Simulation summary

La6RhIr2Pt [#146] | r2SCAN meta-GGA | E_hull: 35 meV per atom | cohesive energy: 5.69 eV atom⁻¹ | density of states at the Fermi level: 0.65 per eV per atom | Sommerfeld parameter γ from the bare DOS at EF: 15.2 mJ/(mol K²) | calculated density: 8.28 g/cm^3 | ΔHf (incl. SOC): -0.762 eV atom⁻¹
SrAgGa2Sn [#44] | r2SCAN meta-GGA | E_hull: 29 meV per atom | cohesive energy: 3.12 eV atom⁻¹ | density of states at the Fermi level: 0.23 per eV per atom | Sommerfeld parameter γ from the bare DOS at EF: 2.70 mJ/(mol K²) | calculated density: 6.45 g/cm^3 | ΔHf (incl. SOC): -0.402 eV atom⁻¹
ScZr2Co3 [#123] | r2SCAN meta-GGA | E_hull: 6 meV per atom | cohesive energy: 5.26 eV atom⁻¹ | density of states at the Fermi level: 0.43 per eV per atom | Sommerfeld parameter γ from the bare DOS at EF: 6.06 mJ/(mol K²) | calculated density: 6.88 g/cm^3
NbInS2 [P-6m2], (11-20) surface, 4.9 Å film | PBEsol+DMFT | γ: 3.776 mJ/(mol K²)
ordered TiSi0.5Ge0.5 [#10] | PBEsol+DMFT | γ: 3.066 mJ/(mol K²)
Hf2Zr3Ir3 [#193] | a learned potential, harmonic, at constant volume, on a structure that the potential relaxed and DFT didn't | harmonic vibrational heat capacity at T = 298 K using a machine-learning force field (MLFF): 192.8 J/(mol K)
ScZr4Pd5 [P4/mmm] | r2SCAN meta-GGA | E_hull: 83 meV per atom | cohesive energy: 5.37 eV atom⁻¹ | density of states at the Fermi level: 0.88 per eV per atom | Sommerfeld parameter γ from the bare DOS at EF: 20.7 mJ/(mol K²) | calculated density: 8.49 g/cm^3
Zr2V2C3N [R-3m] | PBEsol+DMFT | γ: 13.824 mJ/(mol K²)
Ti6C2O2N [#12] | r2SCAN meta-GGA | E_hull: 9 meV per atom | cohesive energy: 6.72 eV atom⁻¹ | density of states at the Fermi level: 0.47 per eV per atom | Sommerfeld parameter γ from the bare DOS at EF: 12.1 mJ/(mol K²) | calculated density: 5.08 g/cm^3
YZrN2 [#129] | r2SCAN, harmonic | upper-to-lower edge frequency ratio of the lowest phonon band gap (r2SCAN, 1 if no gap): 1.04 | E_ZPE (r2SCAN): 58.3 meV per atom | phonon entropy at 298 K calculated with r2SCAN: 80.8 J/(mol K)
Pd2CuZn [#225] | r2SCAN meta-GGA | E_hull: 0.0 meV per atom | cohesive energy: 3.81 eV atom⁻¹ | density of states at the Fermi level: 0.16 per eV per atom | Sommerfeld parameter γ from the bare DOS at EF: 1.48 mJ/(mol K²) | calculated density: 10.51 g/cm^3
amorphous Hf0.79Ti0.21O2 | r2SCAN+rVV10 (remark: a learned potential made the glass) | phonon contribution to the entropy at 300 K: 2.36 k_B per atom | zero point energy EZP: 69.2 meV per atom
Ca5MnO6 [#12] | r2SCAN+U | lattice vibrational entropy at 50 K: 7 J/(mol K) | lattice vibrational entropy at 100 K: 47 J/(mol K) | lattice vibrational entropy at 200 K: 155 J/(mol K) | lattice vibrational entropy at 298 K: 248 J/(mol K) | lattice vibrational entropy at 600 K: 438 J/(mol K) | lattice vibrational entropy at 1000 K: 587 J/(mol K)
ordered Cs2K0.5Li0.5FeF6 [#166] | r2SCAN+U | lattice vibrational entropy at 50 K: 51 J/(mol K) | lattice vibrational entropy at 100 K: 126 J/(mol K) | lattice vibrational entropy at 200 K: 243 J/(mol K) | lattice vibrational entropy at 298 K: 328 J/(mol K) | lattice vibrational entropy at 600 K: 491 J/(mol K) | lattice vibrational entropy at 1000 K: 616 J/(mol K)
Zr4AuGa [#124] | r2SCAN meta-GGA | E_hull: 41 meV per atom | cohesive energy: 5.29 eV atom⁻¹ | density of states at the Fermi level: 1.12 per eV per atom | Sommerfeld parameter γ from the bare DOS at EF: 15.78 mJ/(mol K²) | calculated density: 8.41 g/cm^3 | ΔHf (incl. SOC): -0.479 eV atom⁻¹
Y3InGe [Fmm2] | r2SCAN meta-GGA | E_hull: 6 meV per atom | cohesive energy: 4.50 eV atom⁻¹ | density of states at the Fermi level: 0.60 per eV per atom | Sommerfeld parameter γ from the bare DOS at EF: 7.05 mJ/(mol K²) | calculated density: 5.72 g/cm^3
Sr2Ag2Sn [#127] | r2SCAN meta-GGA | E_hull: 105 meV per atom | cohesive energy: 2.91 eV atom⁻¹ | density of states at the Fermi level: 0.41 per eV per atom | Sommerfeld parameter γ from the bare DOS at EF: 4.85 mJ/(mol K²) | calculated density: 5.95 g/cm^3 | ΔHf (incl. SOC): -0.391 eV atom⁻¹
Y4IrTe2Se [#10] | r2SCAN+rVV10 | E_hull: 30 meV per atom | cohesive energy: 5.63 eV atom⁻¹ | density of states at the Fermi level: 0.52 per eV per atom | Sommerfeld parameter γ from the bare DOS at EF: 9.92 mJ/(mol K²) | calculated density: 6.82 g/cm^3 | ΔHf (incl. SOC): -1.537 eV atom⁻¹
Mg8Ga2Si [#12] | r2SCAN meta-GGA | E_hull: 72 meV per atom | cohesive energy: 2.26 eV atom⁻¹ | density of states at the Fermi level: 0.27 per eV per atom | Sommerfeld parameter γ from the bare DOS at EF: 7.0 mJ/(mol K²) | calculated density: 2.70 g/cm^3
AgHg2BSe4 [I-4] | r2SCAN, harmonic, at constant volume | harmonic phonon specific heat Cph at 298 K using the r2SCAN functional: 184.0 J/(mol K)
YScSb [#139] | r2SCAN+rVV10 | E_hull: 22 meV per atom | cohesive energy: 4.79 eV atom⁻¹ | density of states at the Fermi level: 0.85 per eV per atom | Sommerfeld parameter γ from the bare DOS at EF: 5.97 mJ/(mol K²) | calculated density: 5.52 g/cm^3 | ΔHf (incl. SOC): -1.007 eV atom⁻¹
Mn3B4 [#71], (100) in-plane biaxial strain of -0.8% | PBEsol+DMFT | γ: 67.529 mJ/(mol K²)
YFe2P2 [#139], same cell size and shape as YRu2P2 | PBEsol+DMFT | γ: 15.285 mJ/(mol K²)
Ag3MnBr2F6 [C2/m] | r2SCAN+U | E_hull: 9 meV per atom | density of states at the Fermi level: 0.46 per eV per atom | Sommerfeld parameter γ from the bare DOS at EF: 13.1 mJ/(mol K²) | calculated density: 5.41 g/cm^3
RhCoZnAl [F-43m], (110) surface, 6.2 Å film | PBEsol+DMFT | γ: 35.180 mJ/(mol K²)
CaLa4Y3S8 [#166] | r2SCAN meta-GGA | E_hull: 16 meV per atom | cohesive energy: 5.72 eV atom⁻¹ | density of states at the Fermi level: 0.52 per eV per atom | Sommerfeld parameter γ from the bare DOS at EF: 19.5 mJ/(mol K²) | calculated density: 4.96 g/cm^3
NbAl [#8] | PBEsol+DMFT | γ: 2.828 mJ/(mol K²)
Pd2B [Pnnm], (001) surface, 6.2 Å film | PBEsol+DMFT | γ: 3.759 mJ/(mol K²)
SrInSnBi [#47] | r2SCAN+rVV10 | E_hull: 79 meV per atom | cohesive energy: 3.12 eV atom⁻¹ | density of states at the Fermi level: 0.40 per eV per atom | Sommerfeld parameter γ from the bare DOS at EF: 3.80 mJ/(mol K²) | calculated density: 7.51 g/cm^3 | ΔHf (incl. SOC): -0.470 eV atom⁻¹
ordered Ta0.5Nb0.5As [#44], (001) in-plane biaxial strain of +2.4% | PBEsol+DMFT | γ: 0.316 mJ/(mol K²)
Zr3SiO8 [I-42m] | harmonic phonons in HSE06 (as a correction to r2SCAN's) | vibrational entropy at 298 K (HSE06): 190 J/(mol K) | isochoric phonon heat capacity at 298 K (harmonic, HSE06 hybrid functional): 210 J/(mol K) | upper edge divided by lower edge of the lowest-frequency gap in the HSE06 phonon spectrum (set to 1 without a gap): 1.02 | HSE06 hybrid-functional frequency of the top Gamma-point mode excluding the LO shift: 854 cm⁻¹ | largest imaginary phonon frequency (HSE06, given as negative, 0 if none): 0 cm⁻¹ | minimum Γ-point optical mode frequency with the HSE06 hybrid functional (imaginary modes negative): 128 cm⁻¹
Ca6Cu6BiSbP4 [Amm2] | r2SCAN, harmonic | upper-to-lower edge frequency ratio of the lowest phonon band gap (r2SCAN, 1 if no gap): 1.15 | E_ZPE (r2SCAN): 31.4 meV per atom | phonon entropy at 298 K calculated with r2SCAN: 601 J/(mol K)